PbZn₄S₃Se₂ [C2/m, monoclinic] / PBEsol / volume of the conventional unit cell (Z = 2) 382.2 Å³
lanthanum vanadite [R3̄c, rhombohedral] / MACE-MPA-0 (machine-learned potential) / unit cell volume (hexagonal axes, 30 atoms) 375.1 Å³
Cd₄Te₂SeS [I4̄2m, tetragonal] / r2SCAN / unit cell volume 495.2 Å³ / number of atoms in the cell 16
TaSi₂C₃ [P3m1, trigonal] / SevenNet-0 (machine-learned potential) / unit cell volume (Z = 2) 139.9 Å³
GaAl₄BP₆ [P3m1, trigonal] / PET-OMAD-S (machine-learned potential) / volume of the conventional unit cell 226.5 Å³ / number of formula units Z 1
Ca₂TiMnO₆ [P4/mmm, tetragonal] / PET-OMat-S (machine-learned potential) (remark: not the ground state) / unit-cell volume (10 atoms) 113.7 Å³
La₉ScIn₂ [P4/mmm, tetragonal] / r2SCAN / cell volume V 398.0 Å³ / number of formula units Z 1
Cd₄Hg₂S₃Te₂Se [Cm, monoclinic] / Stillinger-Weber (force field) / volume of the unit cell (Z = 2) 675.9 Å³